Simulation summary

We ran DFT-r2SCAN on orthorhombic IrAu3OF4 [Cmmm] and found that its volume of the conventional unit cell is 335.3 Å³ and its number of atoms in the cell is 18.
We ran DFT-PBEsol on tetragonal Ga3PSb2 [I-4m2] and found that its conventional cell volume (Z = 2) is 306.1 Å³.
When rhombohedral PdNa2Br6 [R-3] is calculated with rev-vdW-DF2, the unit cell volume (hexagonal axes) is 743.1 Å³, the number of formula units Z is 3 and the volume per atom is 27.52 Å³.
When La3AgAu [Cmcm] is calculated with DFT-HSE06, the cell volume V (20 atoms) is 598.4 Å³.
When monoclinic Al3GaPN3 [Pm] is calculated with DFT-PBEsol, the cell volume is 100.6 Å³ and the number of formula units Z is 1.
When BaRh2GeP [I4mm] is calculated with r²SCAN+D3(BJ)-ATM+SOC, the unit cell volume (Z = 2) is 205.8 Å³.
We ran DFT-r2SCAN on orthorhombic Hf2ScN [Cmmm] and found that its unit-cell volume is 141.8 Å³ and its number of formula units Z is 2.
When tetragonal Ga2AlInAs4 [I-4] is calculated with DFT-r2SCAN, the volume of the conventional unit cell is 385.5 Å³ and the number of atoms in the cell is 16.
We ran DFT-r2SCAN on monoclinic Co2CrSe4 [C2/m] and found that its cell volume V is 246.7 Å³ and its number of formula units Z is 2.
When trigonal platinum ditelluride (PtTe2) [P-3m1] is calculated with PBE+D3(BJ), the unit cell volume is 72.18 Å³, the number of atoms in the cell is 3 and the volume per atom is 24.06 Å³.
When hexagonal CoTiGe [P63/mmc] is calculated with DFT-PBEsol, the unit cell volume (Z = 2) is 77.88 Å³.
When monoclinic OsMgO4 [P2/c] is calculated with DFT-r2SCAN, the volume of the conventional unit cell is 130.3 Å³ and the number of formula units Z is 2.